r2SCAN predicts that tetragonal AsIn2Ni8 [P4/mmm, #123] has a log moment slope with log volume of 5.49 and a hydrostatic bulk modulus of 173 GPa.
r²SCAN+rVV10 predicts that the cubic Ti3InN(110)/TiO2(101) (I41/amd) interface has a shortest distance across of 1.85 Å and an interface dipole of -1.60 eV.